Calculated properties

Q: What does r²SCAN + SOC give for SnP7 (tin phosphide) in P21/c?
A: The valence-band spin-splitting energy is 0.00 meV, the k-linear spin-splitting coefficient of the valence band is 0.00 eV Å, the magnitude of the conduction-band spin splitting is 0.00 meV and the conduction band spin splitting parameter α_c is 0.00 eV Å.

Task: estimate the r²SCAN + SOC result for TlSrRhF6 (thallium strontium rhodium fluoride) in Imma.
Answer: valence-band spin-splitting energy 0.00 meV, k-linear spin-splitting coefficient of the valence band 0.00 eV Å, magnitude of the conduction-band spin splitting 0.00 meV and conduction band spin splitting parameter α_c 0.00 eV Å

Task: estimate the r²SCAN + SOC result for CsLuF4 in Cmcm.
Answer: valence-band spin-splitting energy 0.00 meV, k-linear spin-splitting coefficient of the valence band 0.00 eV Å, magnitude of the conduction-band spin splitting 0.00 meV and conduction band spin splitting parameter α_c 0.00 eV Å

Task: estimate the r²SCAN + SOC result for CsRb2VO4 (cesium rubidium vanadium oxide) in Pmn21.
Answer: valence-band spin-splitting energy 0.00 meV and magnitude of the conduction-band spin splitting 0.00 meV

Q: What does r²SCAN + SOC give for clathrate-I Si?
A: The valence-band spin-splitting energy is 0.00 meV, the k-linear spin-splitting coefficient of the valence band is 0.00 eV Å, the magnitude of the conduction-band spin splitting is 0.00 meV and the conduction band spin splitting parameter α_c is 0.00 eV Å.

Q: What does r²SCAN + SOC give for ZnRh2Se4 (zinc rhodium selenide) in Fd-3m?
A: The valence-band spin-splitting energy is 0.00 meV, the k-linear spin-splitting coefficient of the valence band is 0.00 eV Å, the magnitude of the conduction-band spin splitting is 0.00 meV and the conduction band spin splitting parameter α_c is 0.00 eV Å.

Task: estimate the r²SCAN + SOC result for skutterudite IrP3.
Answer: valence-band spin-splitting energy 0.00 meV, k-linear spin-splitting coefficient of the valence band 0.00 eV Å, magnitude of the conduction-band spin splitting 0.00 meV and conduction band spin splitting parameter α_c 0.00 eV Å

Q: What does r²SCAN + SOC give for C14H21NO2S in P1?
A: The valence-band spin-splitting energy is 0.00 meV and the magnitude of the conduction-band spin splitting is 0.00 meV.

Task: estimate the r²SCAN + SOC result for AsBrCl6Cs2 in Fm-3m.
Answer: valence-band spin-splitting energy 0.00 meV, k-linear spin-splitting coefficient of the valence band 0.00 eV Å, magnitude of the conduction-band spin splitting 0.00 meV and conduction band spin splitting parameter α_c 0.00 eV Å

Task: estimate the r²SCAN + SOC result for Ca3InN3 (calcium indium nitride) in P63/m.
Answer: valence-band spin-splitting energy 0.00 meV, k-linear spin-splitting coefficient of the valence band 0.00 eV Å, magnitude of the conduction-band spin splitting 0.00 meV and conduction band spin splitting parameter α_c 0.00 eV Å

Q: What does r²SCAN + SOC give for Mg2AuGaSe4 (magnesium gold gallium selenide) in I-42m?
A: The valence-band spin-splitting energy is 9 meV, the k-linear spin-splitting coefficient of the valence band is 0.19 eV Å, the magnitude of the conduction-band spin splitting is 0.00 meV and the conduction band spin splitting parameter α_c is 0.24 eV Å.

Q: What does r²SCAN + SOC give for FrTlS (francium thallium sulfide) in Pnma?
A: The valence-band spin-splitting energy is 0.00 meV, the k-linear spin-splitting coefficient of the valence band is 0.00 eV Å, the magnitude of the conduction-band spin splitting is 0.00 meV and the conduction band spin splitting parameter α_c is 0.00 eV Å.

Task: estimate the r²SCAN + SOC result for C10H12O14Y2 in P-1.
Answer: valence-band spin-splitting energy 0.00 meV, k-linear spin-splitting coefficient of the valence band 0.00 eV Å, magnitude of the conduction-band spin splitting 0.00 meV and conduction band spin splitting parameter α_c 0.00 eV Å

Task: estimate the r²SCAN + SOC result for C13H3BBr6F2N2S in P-1.
Answer: valence-band spin-splitting energy 0.00 meV, k-linear spin-splitting coefficient of the valence band 0.00 eV Å, magnitude of the conduction-band spin splitting 0.00 meV and conduction band spin splitting parameter α_c 0.00 eV Å

Q: What does r²SCAN + SOC give for C10H18O10Sr in P-1?
A: The valence-band spin-splitting energy is 0.00 meV, the k-linear spin-splitting coefficient of the valence band is 0.00 eV Å, the magnitude of the conduction-band spin splitting is 0.00 meV and the conduction band spin splitting parameter α_c is 0.00 eV Å.

Q: What does r²SCAN + SOC give for B4CsH16Y in I41/a?
A: The valence-band spin-splitting energy is 0.00 meV, the k-linear spin-splitting coefficient of the valence band is 0.00 eV Å, the magnitude of the conduction-band spin splitting is 0.00 meV and the conduction band spin splitting parameter α_c is 0.00 eV Å.

Task: estimate the r²SCAN + SOC result for LiI in P63mc.
Answer: valence-band spin-splitting energy 0.00 meV and magnitude of the conduction-band spin splitting 0.00 meV

Task: estimate the r²SCAN + SOC result for Ba3AgF7 (barium silver fluoride) in Cmcm.
Answer: valence-band spin-splitting energy 0.00 meV, k-linear spin-splitting coefficient of the valence band 0.00 eV Å, magnitude of the conduction-band spin splitting 0.00 meV and conduction band spin splitting parameter α_c 0.00 eV Å

Q: What does r²SCAN + SOC give for Cs4CdU3O12 (cesium cadmium uranium oxide) in Im-3m?
A: The valence-band spin-splitting energy is 0.00 meV, the k-linear spin-splitting coefficient of the valence band is 0.00 eV Å, the magnitude of the conduction-band spin splitting is 0.00 meV and the conduction band spin splitting parameter α_c is 0.00 eV Å.

Q: What does r²SCAN + SOC give for C8H16N2S4 in P21/c?
A: The valence-band spin-splitting energy is 0.00 meV, the k-linear spin-splitting coefficient of the valence band is 0.00 eV Å, the magnitude of the conduction-band spin splitting is 0.00 meV and the conduction band spin splitting parameter α_c is 0.00 eV Å.

Q: What does r²SCAN + SOC give for Rb2AuSbS4 in Pbcm?
A: The valence-band spin-splitting energy is 0.00 meV, the k-linear spin-splitting coefficient of the valence band is 0.00 eV Å, the magnitude of the conduction-band spin splitting is 0.00 meV and the conduction band spin splitting parameter α_c is 0.00 eV Å.

Task: estimate the r²SCAN + SOC result for LiInSn2Cl6 (lithium indium tin chloride) in R3.
Answer: valence-band spin-splitting energy 0.00 meV, k-linear spin-splitting coefficient of the valence band 0.08 eV Å, magnitude of the conduction-band spin splitting 300 meV and conduction band spin splitting parameter α_c 1.1 eV Å

Task: estimate the r²SCAN + SOC result for LiPaO3 (lithium protactinium oxide) in Pnma.
Answer: valence-band spin-splitting energy 0.00 meV, k-linear spin-splitting coefficient of the valence band 0.00 eV Å, magnitude of the conduction-band spin splitting 0.00 meV and conduction band spin splitting parameter α_c 0.00 eV Å

Task: estimate the r²SCAN + SOC result for MgTi2O5 (magnesium titanium oxide) in Cmcm.
Answer: valence-band spin-splitting energy 0.00 meV, k-linear spin-splitting coefficient of the valence band 0.00 eV Å, magnitude of the conduction-band spin splitting 0.00 meV and conduction band spin splitting parameter α_c 0.00 eV Å